Cu-Sn compound Cu5Sn (Cmmm, orthorhombic), at 8 GPa by r2SCAN meta-GGA → calculated VBM–CBM gap 0.00 eV [experiment: Cu5Sn (phase not stated) at ambient pressure: band gap = 0 eV (metallic, no gap)]